Calculated properties

Calculations on 2H-tungsten telluride (WTe2) with r2SCAN+rVV10 yield an isochoric heat capacity CV at T = 50 K of 25.5 J/(mol K), an isochoric heat capacity CV at T = 100 K of 51.9 J/(mol K), an isochoric heat capacity CV at T = 200 K of 67.5 J/(mol K), an isochoric heat capacity CV at T = 298 K of 71.4 J/(mol K), an isochoric heat capacity CV at T = 600 K of 74.1 J/(mol K) and an isochoric heat capacity CV at T = 1000 K of 74.4 J/(mol K). Calculations on tetragonal Hf₅AlSn₂ [I4/mcm] with r²SCAN yield a hull distance of 0.0 meV per atom, a cohesive energy (E_coh) of 5.69 eV per atom, an electronic density of states at the Fermi level N(EF) of 0.83 per eV per atom, a bare linear specific-heat coefficient γb of 15.60 mJ/(mol K²), a theoretical density of 11.44 g/cm^3 and a heat of formation with spin-orbit effects included of -0.449 eV per atom. Calculations on rhodonite (manganese metasilicate) (MnSiO3) [P-1] with r2SCAN+U yield a vib. entropy (50 K) of 5.0 J/(mol K), a vib. entropy (100 K) of 21.0 J/(mol K), a vib. entropy (200 K) of 56.0 J/(mol K), a vib. entropy (298 K) of 86.5 J/(mol K), a vib. entropy (600 K) of 155.5 J/(mol K) and a vib. entropy (1000 K) of 214.0 J/(mol K). As measured, it has a standard entropy of 102.5 J/(mol K) (298 K). With r2SCAN+rVV10, we obtain for monoclinic Rb₃CaPu₂S₆ [C2/m] a hull distance of 0.0 meV per atom, a cohesive energy (E_coh) of 4.48 eV per atom, an electronic density of states at the Fermi level N(EF) of 0.52 per eV per atom, a bare linear specific-heat coefficient γb of 14.6 mJ/(mol K²), a theoretical density of 4.86 g/cm^3 and a heat of formation with spin-orbit effects included of -1.941 eV per atom. Calculations on Ti2AuGa [P4/mmm] with r²SCAN yield a hull distance of 20 meV per atom, a cohesive energy (E_coh) of 4.39 eV per atom, an electronic density of states at the Fermi level N(EF) of 0.56 per eV per atom, a bare linear specific-heat coefficient γb of 5.28 mJ/(mol K²), a theoretical density of 9.25 g/cm^3 and a heat of formation with spin-orbit effects included of -0.503 eV per atom. Calculations on trigonal TiPtSe₃Te [P3m1] with PBEsol+DMFT yield a Sommerfeld constant of 7.476 mJ/(mol K²). With PBEsol+DMFT, we obtain for the monoclinic Pt₂Pd₂Ni₅(100) surface [C2/m] (5.2 Å thick film) a Sommerfeld constant of 205.29 mJ/(mol K²). Calculations on hexagonal Zr₆FeAs₂ [P-62m] with PBEsol+DMFT yield a Sommerfeld constant of 30.969 mJ/(mol K²). Calculations on EuZn2As2 [P-3m1] with r²SCAN yield a vib. entropy (50 K) of 25.0 J/(mol K), a vib. entropy (100 K) of 74.0 J/(mol K), a vib. entropy (200 K) of 147.0 J/(mol K), a vib. entropy (298 K) of 194.0 J/(mol K), a vib. entropy (600 K) of 279.5 J/(mol K) and a vib. entropy (1000 K) of 342.5 J/(mol K). With PBEsol+DMFT, we obtain for tetragonal CrCo₃ [I4/mmm] a Sommerfeld constant of 27.676 mJ/(mol K²). With PBEsol+DMFT, we obtain for Ru6Cd5P [Immm] (at 10 GPa) a Sommerfeld constant of 51.97 mJ/(mol K²). Calculations on cubic Mo₃Rh [Pm-3n] with PBEsol+DMFT yield a Sommerfeld constant of 15.068 mJ/(mol K²). With r²SCAN, we obtain for half-Heusler ScNiBi an isochoric heat capacity CV at T = 50 K of 21.3 J/(mol K), an isochoric heat capacity CV at T = 100 K of 48.3 J/(mol K), an isochoric heat capacity CV at T = 200 K of 66.3 J/(mol K), an isochoric heat capacity CV at T = 298 K of 70.8 J/(mol K), an isochoric heat capacity CV at T = 600 K of 73.8 J/(mol K) and an isochoric heat capacity CV at T = 1000 K of 74.4 J/(mol K). With r²SCAN, we obtain for rhombohedral ordered Mg₀.₂₅Zn₀.₇₅CO₃ [R-3] an isochoric heat capacity CV at T = 50 K of 9.0 J/(mol K), an isochoric heat capacity CV at T = 100 K of 31.5 J/(mol K), an isochoric heat capacity CV at T = 200 K of 60.5 J/(mol K), an isochoric heat capacity CV at T = 298 K of 76.5 J/(mol K), an isochoric heat capacity CV at T = 600 K of 102.5 J/(mol K) and an isochoric heat capacity CV at T = 1000 K of 115.0 J/(mol K). With r²SCAN, we obtain for cubic ZrNi₄Sn [F-43m] an isochoric heat capacity CV at T = 50 K of 43.8 J/(mol K), an isochoric heat capacity CV at T = 100 K of 94.2 J/(mol K), an isochoric heat capacity CV at T = 200 K of 130.8 J/(mol K), an isochoric heat capacity CV at T = 298 K of 140.4 J/(mol K), an isochoric heat capacity CV at T = 600 K of 147.0 J/(mol K) and an isochoric heat capacity CV at T = 1000 K of 148.8 J/(mol K). Calculations on rhombohedral Mn₂InCr₃Se₈ [R-3m] with r²SCAN yield a vib. entropy (50 K) of 49 J/(mol K), a vib. entropy (100 K) of 160 J/(mol K), a vib. entropy (200 K) of 347 J/(mol K), a vib. entropy (298 K) of 475 J/(mol K), a vib. entropy (600 K) of 711 J/(mol K) and a vib. entropy (1000 K) of 888 J/(mol K). Calculations on ScPdSn2 [P4/nmm] with PBEsol+DMFT yield a Sommerfeld constant of 4.856 mJ/(mol K²). With PBEsol+DMFT, we obtain for tetragonal TaPtCoAl [P4mm] a Sommerfeld constant of 6.768 mJ/(mol K²). Calculations on monoclinic Na₂AlF₆ [P2₁/c] with r²SCAN yield a hull distance of 111 meV per atom, a cohesive energy (E_coh) of 4.22 eV per atom, an electronic density of states at the Fermi level N(EF) of 0.69 per eV per atom, a bare linear specific-heat coefficient γb of 14.58 mJ/(mol K²) and a theoretical density of 2.61 g/cm^3. Calculations on CaCdGe [P-62m] with r²SCAN yield an isochoric heat capacity CV at T = 50 K of 28.8 J/(mol K), an isochoric heat capacity CV at T = 100 K of 54.9 J/(mol K), an isochoric heat capacity CV at T = 200 K of 68.7 J/(mol K), an isochoric heat capacity CV at T = 298 K of 72.0 J/(mol K), an isochoric heat capacity CV at T = 600 K of 74.1 J/(mol K) and an isochoric heat capacity CV at T = 1000 K of 74.7 J/(mol K). Calculations on tetragonal Ni₄Cu₃ [I4/mmm] with PBEsol+DMFT yield a Sommerfeld constant of 45.353 mJ/(mol K²). Calculations on L12 TiPd₃ with PBEsol+DMFT yield a Sommerfeld constant of 3.996 mJ/(mol K²). Calculations on tetragonal Sc₂AuAl [P4/mmm] with r²SCAN yield a hull distance of 60 meV per atom, a cohesive energy (E_coh) of 4.40 eV per atom, an electronic density of states at the Fermi level N(EF) of 0.52 per eV per atom, a bare linear specific-heat coefficient γb of 4.92 mJ/(mol K²), a theoretical density of 6.74 g/cm^3 and a heat of formation with spin-orbit effects included of -0.657 eV per atom. Calculations on Sr23Ca8YO32 [P4/mmm] with r2SCAN, harmonic, at constant volume yield a harmonic phonon specific heat Cph at 298 K using the r2SCAN functional of 1414 J/(mol K). Calculations on cubic NbCoCu₄ [F-43m] with PBEsol+DMFT yield a Sommerfeld constant of 4.926 mJ/(mol K²). Calculations on triclinic BaTi₂PdAs₄ [P-1] with a learned potential, harmonic, on a structure that the potential relaxed and DFT didn't yield an ω_upper/ω_lower of the lowest phonon gap (MLIP, 1 if none) of 1, a MLIP zero-point energy E_ZPE of 29.6 meV per atom and a MLIP vibrational entropy S_vib at 298 K of 276.8 J/(mol K). Calculations on rhombohedral Rb₃Co₂Br₈ [R-3m] with r2SCAN+U+rVV10 yield a hull distance of 68 meV per atom, an electronic density of states at the Fermi level N(EF) of 0.58 per eV per atom, a bare linear specific-heat coefficient γb of 17.8 mJ/(mol K²) and a theoretical density of 3.87 g/cm^3. With r²SCAN, we obtain for triclinic KMn(SeO₄)₂ [P-1] a vib. entropy (50 K) of 29 J/(mol K), a vib. entropy (100 K) of 84 J/(mol K), a vib. entropy (200 K) of 184 J/(mol K), a vib. entropy (298 K) of 264 J/(mol K), a vib. entropy (600 K) of 439 J/(mol K) and a vib. entropy (1000 K) of 582 J/(mol K). Calculations on trigonal HfCuAsSe [P3m1] (element: Cu) with r2SCAN, harmonic, at constant volume yield a harmonic phonon specific heat Cph at 298 K using the r2SCAN functional of 94.8 J/(mol K). Calculations on K3PaTi2Te6 [C2/m] with r2SCAN+rVV10 yield a hull distance of 28 meV per atom, a cohesive energy (E_coh) of 3.97 eV per atom, an electronic density of states at the Fermi level N(EF) of 0.22 per eV per atom, a bare linear specific-heat coefficient γb of 6.4 mJ/(mol K²), a theoretical density of 5.22 g/cm^3 and a heat of formation with spin-orbit effects included of -1.098 eV per atom. With r²SCAN, we obtain for tetragonal La₅Ag₄Al [P4/mmm] a hull distance of 20 meV per atom, a cohesive energy (E_coh) of 3.76 eV per atom, an electronic density of states at the Fermi level N(EF) of 0.69 per eV per atom, a bare linear specific-heat coefficient γb of 16.2 mJ/(mol K²) and a theoretical density of 6.89 g/cm^3. Calculations on monoclinic ScNbSi₂ [P2/c] with r²SCAN yield a hull distance of 68 meV per atom, a cohesive energy (E_coh) of 5.69 eV per atom, an electronic density of states at the Fermi level N(EF) of 0.38 per eV per atom, a bare linear specific-heat coefficient γb of 3.60 mJ/(mol K²) and a theoretical density of 4.93 g/cm^3.